Computed values

CdP$_{2}$ (cadmium diphosphide) (space group No. 98) was studied in PBEsol on HSE06 bands + spin-orbit coupling, where its electron mobility at 300 K (mean over directions) equals 206.4 cm²/(V s), its electron mobility at 300 K (in the basal plane) equals 105.4 cm²/(V s), its electron mobility at 300 K (along c) equals 408.3 cm²/(V s), its hole mobility at 300 K (mean over directions) equals 120.6 cm²/(V s), its hole mobility at 300 K (in the basal plane) equals 97.17 cm²/(V s) and its hole mobility at 300 K (along c) equals 167.5 cm²/(V s). rocksalt calcium telluride was studied in PBEsol on HSE06 bands + spin-orbit coupling, where its electron mobility at 300 K (mean over directions) equals 83.10 cm²/(V s), its electron mobility at 300 K (in the strained plane, on average) equals 83.10 cm²/(V s), its electron mobility at 300 K (normal to the strained plane) equals 83.10 cm²/(V s), its hole mobility at 300 K (mean over directions) equals 64.27 cm²/(V s), its hole mobility at 300 K (in the strained plane, on average) equals 64.27 cm²/(V s) and its hole mobility at 300 K (normal to the strained plane) equals 64.27 cm²/(V s).